{"formula": "Mn2PbK3Cl9", "sg": "P-3m1", "xc": "r2SCAN+U+rVV10", "formation energy per atom [eV atom⁻¹]": -1.79}
{"formula": "hexagonal TiB2 (0001) on low-BaSi2O5 (100)", "xc": "r2SCAN+rVV10", "remark": "this method failed a lab check: work of separation", "work of separation (WoS) [J/m²]": 0.376}